Simulation summary

| compound | space group | system | method | remark | result | lab value |
|---|---|---|---|---|---|---|
| Ag2Si2O5 | Pbcn, No. 60 | hole transport | r²SCAN with spin–orbit coupling | - | thermoelectric power at 900 K and a carrier density of 1e+18 cm⁻³ 809 μV/K; thermoelectric power at 900 K and a carrier density of 1e+19 cm⁻³ 613 μV/K; thermoelectric power at 900 K and a carrier density of 1e+20 cm⁻³ 415 μV/K; thermoelectric power at 900 K and a carrier density of 1e+21 cm⁻³ 216 μV/K | - |
| LaPuO2Br2 | P4mm, No. 99 | - | r²SCAN+rVV10 | - | E above hull 4 meV/atom; energy of cohesion 5.89 eV atom⁻¹; density 7.69 g/cm^3; formation enthalpy with spin-orbit coupling -3.109 eV atom⁻¹ | - |
| NbVGe2Sb2 | P4mm, No. 99 | - | DFT (r2SCAN) | - | N(EF) with SOC 0.25 per eV per atom | - |
| Ca3Zn2S5 | P3m1, No. 156 | - | DFT (r2SCAN) | - | mean atomic volume 22.1 A^3/atom | - |
| Cs3LiZnGaSb3 | P-6 | - | r²SCAN+rVV10 | - | bulk modulus B 24 GPa | - |
| wurtzite MgTe | P63mc | - | PET-OMat (a learned potential that was trained on PBE), at its own relaxed structure and not DFT's | - | E_form -0.88 eV atom⁻¹ | formation enthalpy = -209.3 kJ/mol (wurtzite, 298 K) |
| InN(10-10) (P6_3mc)/C(110) (Fd-3m) | - | - | r²SCAN+rVV10 with HSE06 band edges | - | valence band offset of the film with respect to the substrate 0.30 eV; conduction band offset of the film with respect to the substrate -4.32 eV | - |
| ScTa2C2 | C2/c, No. 15 | - | DFT (r2SCAN) | - | calculated band-gap energy (incl. SOC) 0.00 eV | - |
| Tl2UCl4F2 | C2/m, No. 12 | - | r²SCAN+rVV10 | - | E above hull 26 meV/atom; energy of cohesion 4.23 eV atom⁻¹; density 6.04 g/cm^3; formation enthalpy with spin-orbit coupling -2.221 eV atom⁻¹ | - |
| La3WN5 | I4/mcm | - | DFT (r2SCAN) | has imaginary modes | ε∞ 8.41; refr. index 2.90; Δn 0.084; reflectivity below the band gap 0.237; αel 24.2 Å³ per formula unit; maximum polar-mode LO frequency ωLO 857 cm⁻¹ | - |
| amorphous HfO2 with a Tc3Ir overlayer | - | - | DFT (r2SCAN) | a learned potential made the glass; this method failed a lab check: effective work function on HfO₂ | effective workfunction Φ_eff 4.16 eV | - |
| zinc-blende cadmium sulphide | - | Cd 3d5/2 core level | hybrid DFT (HSE06) | - | binding energy with respect to the top of the valence band 401.42 eV | - |
| Hg3OCl4 | P213 | - | DFT (r2SCAN) | - | C11 28.7 GPa; C12 18.3 GPa; C44 10.0 GPa | - |
| PrZnSbO | P4/nmm, No. 129 | - | r²SCAN+rVV10 | - | E_form -1.85 eV atom⁻¹ | - |
| inverse Heusler Fe2CoSi (110) surface | F-43m, No. 216 | outermost layer Fe2CoSi, subsurface Fe2CoSi | DFT (r2SCAN) | - | vertical relaxation of surface silicon (negative towards the centre of the slab) -0.01 angstrom; vertical relaxation of surface cobalt (negative towards the centre of the slab) -0.03 angstrom | - |
| Mg2AuZn | P4/mmm | - | DFT (r2SCAN) | - | perceptual lightness L* 95; a* value 0.00; CIELAB b* (+ yellow, − blue) 1; CIELAB chroma C* 1 | - |
| romarchite (stannous oxide) | - | In-F pair (InSn–FO) | hybrid DFT (HSE06) | - | defect magnetic moment μ in the q = 0 state 0 Bohr magnetons | - |
| Hf2ReCo3 | P63/mmc | - | DFT (r2SCAN) | - | net spin moment 0.00 μ_B/atom | - |
| Cu2PdF6 | C2/c, No. 15 | - | DFT (r2SCAN) | - | Pugh ratio (K/G) 2.05; longitudinal elastic wave velocity (vl) 3.02 km s⁻¹; shear wave velocity 1.64 km s⁻¹; mean sound velocity vm 1.83 km s⁻¹; Debye temperature θD 230 K; lower limit of lattice thermal conductivity 0.62 W/m·K | - |
| Mn3Fe2Ti(PO4)6 | P1, No. 1 | - | hybrid DFT (HSE06) | - | calculated energy band gap 1.21 eV | - |
| TmTl(110) (Pm-3m) deposited on ZnTe(110) (F-43m) | - | - | r²SCAN+rVV10 | this method failed a lab check: work of separation | interfacial work of separation 1.00 J/m2 | - |
| amorphous ZrO2 with a largely disordered LuNi overlayer, interfacial oxygen 7 nm⁻² | - | - | r²SCAN with HSE06 band edges | a learned potential made the glass; doubtful | p-type Schottky barrier height 4.347 eV | - |
| Sn2As2Te5 | P-3m1, No. 164 | - | r²SCAN+rVV10 | - | Pugh ratio (K/G) 1.48; longitudinal elastic wave velocity (vl) 3.43 km s⁻¹; shear wave velocity 2.05 km s⁻¹; mean sound velocity vm 2.26 km s⁻¹; Debye temperature θD 218 K; lower limit of lattice thermal conductivity 0.44 W/m·K | - |
| AgVICl6 | P1, No. 1 | - | r²SCAN+rVV10 | - | E_form -0.98 eV atom⁻¹ | - |